| formula | space group | method | result |
|---|---|---|---|
| Al₆SbAsTe₄ | C2/m, #12 | r2SCAN meta-GGA | volume of the conventional unit cell 563.2 Å³; number of atoms in the cell 24; volume per atom 23.46 Å³ |
| In₂AlP₃ | P3m1, #156 | PET-OMat-S (machine-learned potential) | volume of the conventional unit cell (Z = 1) 146.7 Å³ |
| Bi₂Te₂Se | C2/m, #12 | rev-vdW-DF2 | volume of the conventional unit cell 328.4 Å³; number of formula units Z 2 |
| Mg₂Al₂S₃Te₂ | P-3m1, #164 | rVV10 | volume of the conventional unit cell 221.5 Å³; number of formula units Z 1; volume per atom 24.61 Å³ |
| Ga₂In₂As₂PSb | P2, #3 | HSE06 hybrid DFT | volume of the conventional unit cell 211.3 Å³; number of atoms in the cell 8 |
| SrPdAs | P6₃/mmc, #194 | HSE03+SOC | volume of the conventional unit cell (Z = 2) 142.7 Å³ |
| Th2Re2Si2C | C2/m | r2SCAN meta-GGA | volume of the conventional unit cell (Z = 2) 259.6 Å³ |
| Sn₃GeSi₂ | C222₁, #20 | r2SCAN meta-GGA | volume of the conventional unit cell (24 atoms) 664.3 Å³; volume per atom 27.68 Å³ |
| Cu₂Sn₂As₂PSb | P1, #1 | r2SCAN meta-GGA | volume of the conventional unit cell 194.7 Å³; number of formula units Z 1 |
| GaAl | R-3m, #166 | MACE-MPA-0 (machine-learned potential) | volume of the conventional unit cell (hexagonal axes, 6 atoms) 103.9 Å³ |
| MgCdSi₂P₄ | I-4, #82 | HSE06 hybrid DFT | volume of the conventional unit cell 336.3 Å³; number of atoms in the cell 16; volume per atom 21.02 Å³ |
| α-molybdenum monoboride | - | optPBE-vdW | volume of the conventional unit cell (Z = 8) 168.2 Å³ |
| Ca₄SnP | P4/mmm, #123 | HSE06 hybrid DFT | volume of the conventional unit cell (6 atoms) 186.7 Å³ |
| Cs₂TeN₂ | R-3m, #166 | DFT (PBEsol) | volume of the conventional unit cell (hexagonal axes, 15 atoms) 512.0 Å³ |
| Ca₄Fe₄O₁₁ | Pm, #6 | r2SCAN meta-GGA | volume of the conventional unit cell 216.0 Å³; number of formula units Z 1 |
| Zr₄SnGe | Imma, #74 | DFT-LDA | volume of the conventional unit cell 488.9 Å³; number of formula units Z 4 |
| K₂PtCl₃F | Amm2, #38 | r²SCAN+rVV10 | volume of the conventional unit cell 341.2 Å³; number of atoms in the cell 14 |
| CuGaSi₂ | P-3m1, #164 | r2SCAN meta-GGA | volume of the conventional unit cell (Z = 20) 1390 Å³ |
| Cr₂Cu₂SbS₆ | C2/m, #12 | r²SCAN+rVV10 | volume of the conventional unit cell 462.7 Å³; number of formula units Z 2; volume per atom 21.03 Å³ |
| LuOs₂Si₂ | I4/mmm, #139 | DFT (PBEsol) | volume of the conventional unit cell 160.8 Å³; number of atoms in the cell 10 |
| NbNiP | Pnma, #62 | r2SCAN meta-GGA | volume of the conventional unit cell (Z = 4) 154.3 Å³; volume per atom 12.86 Å³ |
| Pb3BiO6 | R-3 | r2SCAN meta-GGA | volume of the conventional unit cell (hexagonal axes) 478.5 Å³; number of formula units Z 3; volume per atom 15.95 Å³ |
| Sn₂Ge₅Si₅ | Pm, #6 | MACE-MPA-0 (machine-learned potential) | volume of the conventional unit cell 287.0 Å³; number of atoms in the cell 12 |
| Mn₂V₄O₉ | C2/c, #15 | r²SCAN+U | volume of the conventional unit cell 620.4 Å³; number of atoms in the cell 60 |
| CsGaTe₂ | P4₂/m, #84 | DFT-LDA | volume of the conventional unit cell (Z = 2) 377.2 Å³; volume per atom 47.15 Å³ |
| SrHf₄N₆ | Cmcm, #63 | r²SCAN+rVV10 | volume of the conventional unit cell (44 atoms) 569.8 Å³; volume per atom 12.95 Å³ |
| AgAu₂In | Cmc2₁, #36 | HSE06 hybrid DFT | volume of the conventional unit cell 300.8 Å³; number of atoms in the cell 16 |
| NaCl-type barium telluride | - | revPBE | volume of the conventional unit cell 364.8 Å³; number of atoms in the cell 8 |
| Cs₂NaSbBr₆ | Fm-3m, #225 | r2SCAN meta-GGA | volume of the conventional unit cell (40 atoms) 1470 Å³ |
| MgZn₅O₆ | P31m, #157 | DFT (PBE) | volume of the conventional unit cell 148.4 Å³; number of formula units Z 1 |
| Ti6TeSe3 | Amm2 | rVV10 | volume of the conventional unit cell 404.0 Å³; number of formula units Z 2; volume per atom 20.20 Å³ |
| NiPtSi₂ | Pmc2₁, #26 | rVV10 | volume of the conventional unit cell 113.2 Å³; number of formula units Z 2 |